Simulation summary

trigonal KVWCl6 (P3) was studied in r²SCAN+U, where its V/N equals 29.4 Å^3/atom.

Within DD-r²SCANH with spin-orbit coupling, orthorhombic LaSnI5 (Cmcm) is found to have a DD-r²SCANH Eg(min. direct) − Eg(fundamental) of 0.58 eV.

rhombohedral TiSiC2 (R3m) was studied in PET-MAD-S 1.6+D3(BJ) (machine-learned potential), where its G_Hill equals 100.9 GPa, its Young's modulus E in the Hill approximation equals 256.8 GPa, its second-order elastic constant C11 equals 373.2 GPa, its second-order elastic constant C12 equals 99.76 GPa, its second-order elastic constant C13 equals 92.63 GPa and its second-order elastic constant C33 equals 375.7 GPa.

orthorhombic Ca3BN4 (Cmmm) was studied in GGA-PBEsol, where its heat of formation equals -0.95 eV per atom.